formula & symmetry & method & result \\
\hline
Ba2PdAuP2 & P-6m2 & r2SCAN+rVV10 & unscreened Drude plasma energy 3.46 eV; lowest unscreened intraband plasma energy over electric-field directions 0.24 eV; lowest plasmon energy ħω_pl 1.64 eV; transparency window width above the plasmon energy 0.00 eV; total solar absorptance of an opaque surface 58 %; luminous transmittance T$_{lum}$ for a 10 nm thin film 46 % \\
CuAg$_5$ & Cm, No. 8 & DFT-r2SCAN & unscreened Drude plasma energy 8.56 eV; lowest unscreened intraband plasma energy over electric-field directions 8.45 eV; plasmonic quality factor −ε$_1$/ε$_2$ at 633 nm 4.3; total solar absorptance of an opaque surface 13 %; luminous transmittance T$_{lum}$ for a 10 nm thin film 51 %; hyperbolic bandwidth 0.00 eV \\
Pt$_5$Cu$_6$Ag & Cmmm, No. 65 & DFT-r2SCAN & unscreened Drude plasma energy 5.87 eV; lowest unscreened intraband plasma energy over electric-field directions 5.46 eV; plasmonic quality factor −ε$_1$/ε$_2$ at 633 nm 0.51; total solar absorptance of an opaque surface 33 %; luminous transmittance T$_{lum}$ for a 10 nm thin film 26 %; hyperbolic bandwidth 0.00 eV \\
TiMo$_5$ & Cmmm, No. 65 & DFT-r2SCAN & unscreened Drude plasma energy 7.09 eV; lowest unscreened intraband plasma energy over electric-field directions 7.00 eV; lowest plasmon energy ħω_pl 11.12 eV; plasmonic quality factor −ε$_1$/ε$_2$ at 633 nm 0.09; total solar absorptance of an opaque surface 33 %; luminous transmittance T$_{lum}$ for a 10 nm thin film 14 % \\
Er$_3$Ir$_3$Ga$_8$ & Immm, No. 71 & DFT-r2SCAN & unscreened Drude plasma energy 3.02 eV; lowest unscreened intraband plasma energy over electric-field directions 2.26 eV; lowest plasmon energy ħω_pl 14.92 eV; total solar absorptance of an opaque surface 46 %; luminous transmittance T$_{lum}$ for a 10 nm thin film 23 %; hyperbolic bandwidth 0.00 eV \\
Ca2CoZnC & P4/mmm & DFT-r2SCAN & unscreened Drude plasma energy 3.27 eV; lowest unscreened intraband plasma energy over electric-field directions 2.51 eV; lowest plasmon energy ħω_pl 12.46 eV; total solar absorptance of an opaque surface 48 %; luminous transmittance T$_{lum}$ for a 10 nm thin film 30 %; hyperbolic bandwidth 0.00 eV \\
BaCu$_2$Sn$_2$ & C2/m, No. 12 & DFT-r2SCAN & unscreened Drude plasma energy 3.97 eV; lowest unscreened intraband plasma energy over electric-field directions 3.49 eV; lowest plasmon energy ħω_pl 11.68 eV; total solar absorptance of an opaque surface 50 %; luminous transmittance T$_{lum}$ for a 10 nm thin film 26 %; hyperbolic bandwidth 0.00 eV \\
Ca$_2$MgPt$_2$Al$_3$ & Cm, No. 8 & DFT-r2SCAN & unscreened Drude plasma energy 4.19 eV; lowest unscreened intraband plasma energy over electric-field directions 3.10 eV; lowest plasmon energy ħω_pl 13.37 eV; plasmonic quality factor −ε$_1$/ε$_2$ at 633 nm 0.76; total solar absorptance of an opaque surface 38 %; luminous transmittance T$_{lum}$ for a 10 nm thin film 41 % \\
Pt$_2$Ge$_5$ & C2/c, No. 15 & DFT-r2SCAN & unscreened Drude plasma energy 3.43 eV; lowest unscreened intraband plasma energy over electric-field directions 2.23 eV; lowest plasmon energy ħω_pl 18.14 eV; total solar absorptance of an opaque surface 41 %; luminous transmittance T$_{lum}$ for a 10 nm thin film 15 %; hyperbolic bandwidth 0.00 eV \\
Ca2MgAu4Sn3 & P-4m2 & DFT-r2SCAN & unscreened Drude plasma energy 5.03 eV; lowest unscreened intraband plasma energy over electric-field directions 4.87 eV; lowest plasmon energy ħω_pl 11.65 eV; plasmonic quality factor −ε$_1$/ε$_2$ at 633 nm 0.16; total solar absorptance of an opaque surface 39 %; luminous transmittance T$_{lum}$ for a 10 nm thin film 32 % \\
Cu$_8$ZnAl$_2$ & P$\bar{1}$, No. 2 & DFT-r2SCAN & unscreened Drude plasma energy 8.48 eV; lowest unscreened intraband plasma energy over electric-field directions 8.31 eV; lowest plasmon energy ħω_pl 13.54 eV; plasmonic quality factor −ε$_1$/ε$_2$ at 633 nm 4.3; total solar absorptance of an opaque surface 20 %; luminous transmittance T$_{lum}$ for a 10 nm thin film 55 % \\
Pd$_2$GeSb & Pmc2$_1$, No. 26 & DFT-r2SCAN & unscreened Drude plasma energy 5.72 eV; lowest unscreened intraband plasma energy over electric-field directions 4.79 eV; lowest plasmon energy ħω_pl 16.08 eV; plasmonic quality factor −ε$_1$/ε$_2$ at 633 nm 0.30; total solar absorptance of an opaque surface 36 %; luminous transmittance T$_{lum}$ for a 10 nm thin film 26 % \\
SrAu5Zn2 & Immm & DFT-r2SCAN & unscreened Drude plasma energy 5.51 eV; lowest unscreened intraband plasma energy over electric-field directions 4.71 eV; lowest plasmon energy ħω_pl 11.09 eV; plasmonic quality factor −ε$_1$/ε$_2$ at 633 nm 1.1; total solar absorptance of an opaque surface 26 %; luminous transmittance T$_{lum}$ for a 10 nm thin film 31 % \\
BaTaS$_3$ & P6$_3$/mmc, No. 194 & DFT-r2SCAN & unscreened Drude plasma energy 2.45 eV; lowest unscreened intraband plasma energy over electric-field directions 1.40 eV; lowest plasmon energy ħω_pl 1.45 eV; transparency window width above the plasmon energy 0.90 eV; total solar absorptance of an opaque surface 71 %; luminous transmittance T$_{lum}$ for a 10 nm thin film 61 % \\
Ni$_2$P & P$\bar{6}$2m, No. 189 & DFT-r2SCAN & unscreened Drude plasma energy 3.79 eV; lowest unscreened intraband plasma energy over electric-field directions 3.62 eV; total solar absorptance of an opaque surface 45 %; luminous transmittance T$_{lum}$ for a 10 nm thin film 27 %; absorptive part ε$_2$ of the interband dielectric function averaged from 800 to 2500 nm 28 \\
La$_4$Cu$_2$In$_5$ & P2/m, No. 10 & DFT-r2SCAN & unscreened Drude plasma energy 3.24 eV; lowest unscreened intraband plasma energy over electric-field directions 2.44 eV; lowest plasmon energy ħω_pl 11.61 eV; plasmonic quality factor −ε$_1$/ε$_2$ at 633 nm 0.34; total solar absorptance of an opaque surface 40 %; luminous transmittance T$_{lum}$ for a 10 nm thin film 27 % \\
Sc5SiSe5 & C2/m & DFT-r2SCAN & unscreened Drude plasma energy 2.83 eV; lowest unscreened intraband plasma energy over electric-field directions 2.55 eV; lowest plasmon energy ħω_pl 0.90 eV; transparency window width above the plasmon energy 0.12 eV; total solar absorptance of an opaque surface 66 %; luminous transmittance T$_{lum}$ for a 10 nm thin film 47 % \\
Hf$_5$ZrRu$_6$ & Cmmm, No. 65 & DFT-r2SCAN & unscreened Drude plasma energy 4.17 eV; lowest unscreened intraband plasma energy over electric-field directions 4.07 eV; lowest plasmon energy ħω_pl 12.75 eV; total solar absorptance of an opaque surface 47 %; luminous transmittance T$_{lum}$ for a 10 nm thin film 22 %; hyperbolic bandwidth 0.00 eV \\
Pd2RhTe6 & C2/m & r2SCAN+rVV10 & unscreened Drude plasma energy 2.79 eV; lowest unscreened intraband plasma energy over electric-field directions 1.72 eV; lowest plasmon energy ħω_pl 17.61 eV; plasmonic quality factor −ε$_1$/ε$_2$ at 633 nm 0.03; total solar absorptance of an opaque surface 45 %; luminous transmittance T$_{lum}$ for a 10 nm thin film 24 % \\
VMn6Ge & P4/mmm & DFT-r2SCAN & unscreened Drude plasma energy 3.62 eV; lowest unscreened intraband plasma energy over electric-field directions 3.56 eV; lowest plasmon energy ħω_pl 15.20 eV; total solar absorptance of an opaque surface 49 %; luminous transmittance T$_{lum}$ for a 10 nm thin film 32 %; hyperbolic bandwidth 0.00 eV \\
Ti5Nb2Rh & Fmm2 & DFT-r2SCAN & unscreened Drude plasma energy 4.50 eV; lowest unscreened intraband plasma energy over electric-field directions 4.23 eV; lowest plasmon energy ħω_pl 10.08 eV; plasmonic quality factor −ε$_1$/ε$_2$ at 633 nm 0.06; total solar absorptance of an opaque surface 35 %; luminous transmittance T$_{lum}$ for a 10 nm thin film 18 % \\
Sc$_5$Ni$_4$Ga & P4/mmm, No. 123 & DFT-r2SCAN & unscreened Drude plasma energy 5.18 eV; lowest unscreened intraband plasma energy over electric-field directions 4.44 eV; lowest plasmon energy ħω_pl 13.66 eV; total solar absorptance of an opaque surface 44 %; luminous transmittance T$_{lum}$ for a 10 nm thin film 39 %; hyperbolic bandwidth 0.00 eV \\
Ir$_2$Cu$_3$Zn$_3$ & Pmmm, No. 47 & DFT-r2SCAN & unscreened Drude plasma energy 5.80 eV; lowest unscreened intraband plasma energy over electric-field directions 4.21 eV; lowest plasmon energy ħω_pl 14.68 eV; plasmonic quality factor −ε$_1$/ε$_2$ at 633 nm 0.03; total solar absorptance of an opaque surface 39 %; luminous transmittance T$_{lum}$ for a 10 nm thin film 27 % \\
SrPuGe & P4/nmm, No. 129 & DFT-r2SCAN & unscreened Drude plasma energy 1.78 eV; lowest unscreened intraband plasma energy over electric-field directions 1.00 eV; lowest plasmon energy ħω_pl 12.41 eV; total solar absorptance of an opaque surface 57 %; luminous transmittance T$_{lum}$ for a 10 nm thin film 31 %; hyperbolic bandwidth 0.00 eV \\
Y$_3$Rh$_5$Si$_2$ & P4/mbm, No. 127 & DFT-r2SCAN & unscreened Drude plasma energy 3.96 eV; lowest unscreened intraband plasma energy over electric-field directions 1.87 eV; lowest plasmon energy ħω_pl 17.06 eV; plasmonic quality factor −ε$_1$/ε$_2$ at 633 nm 0.10; total solar absorptance of an opaque surface 44 %; luminous transmittance T$_{lum}$ for a 10 nm thin film 37 % \\
CaGaGe & C2/m, No. 12 & DFT-r2SCAN & unscreened Drude plasma energy 3.29 eV; lowest unscreened intraband plasma energy over electric-field directions 2.80 eV; lowest plasmon energy ħω_pl 13.96 eV; total solar absorptance of an opaque surface 48 %; luminous transmittance T$_{lum}$ for a 10 nm thin film 18 %; hyperbolic bandwidth 0.00 eV \\
Zr$_2$Pt$_2$Zn$_{15}$ & R$\bar{3}$m, No. 166 & DFT-r2SCAN & unscreened Drude plasma energy 3.41 eV; lowest unscreened intraband plasma energy over electric-field directions 3.29 eV; lowest plasmon energy ħω_pl 13.86 eV; plasmonic quality factor −ε$_1$/ε$_2$ at 633 nm 0.21; total solar absorptance of an opaque surface 39 %; luminous transmittance T$_{lum}$ for a 10 nm thin film 28 % \\
YPd$_3$B & P4mm, No. 99 & DFT-r2SCAN & unscreened Drude plasma energy 4.21 eV; lowest plasmon energy ħω_pl 7.87 eV; plasmonic quality factor −ε$_1$/ε$_2$ at 633 nm 0.07; total solar absorptance of an opaque surface 41 %; luminous transmittance T$_{lum}$ for a 10 nm thin film 22 %; hyperbolic bandwidth 0.00 eV \\
Mg$_4$RuIrSn$_2$ & P$\bar{6}$m2, No. 187 & DFT-r2SCAN & unscreened Drude plasma energy 4.60 eV; lowest unscreened intraband plasma energy over electric-field directions 2.97 eV; lowest plasmon energy ħω_pl 14.19 eV; plasmonic quality factor −ε$_1$/ε$_2$ at 633 nm 0.13; total solar absorptance of an opaque surface 47 %; luminous transmittance T$_{lum}$ for a 10 nm thin film 39 % \\
ScAu$_6$Zn$_5$ & Cmmm, No. 65 & DFT-r2SCAN & unscreened Drude plasma energy 5.91 eV; lowest unscreened intraband plasma energy over electric-field directions 5.26 eV; lowest plasmon energy ħω_pl 11.51 eV; plasmonic quality factor −ε$_1$/ε$_2$ at 633 nm 0.83; total solar absorptance of an opaque surface 25 %; luminous transmittance T$_{lum}$ for a 10 nm thin film 19 % \\
ScRh$_6$Ir & Fm$\bar{3}$m, No. 225 & DFT-r2SCAN & unscreened Drude plasma energy 7.14 eV; lowest plasmon energy ħω_pl 9.69 eV; plasmonic quality factor −ε$_1$/ε$_2$ at 633 nm 1.0; total solar absorptance of an opaque surface 21 %; luminous transmittance T$_{lum}$ for a 10 nm thin film 15 %; absorptive part ε$_2$ of the interband dielectric function averaged from 800 to 2500 nm 81 \\
Mn3Zn & P4/mmm & DFT-r2SCAN & unscreened Drude plasma energy 4.81 eV; lowest unscreened intraband plasma energy over electric-field directions 4.11 eV; lowest plasmon energy ħω_pl 13.96 eV; total solar absorptance of an opaque surface 45 %; luminous transmittance T$_{lum}$ for a 10 nm thin film 35 %; hyperbolic bandwidth 0.00 eV \\